DFT results

crystal  symmetry  functional  cell volume V [Å³]  number of atoms in the cell
Hf2NiAs  P21/m  PBEsol  133.7  8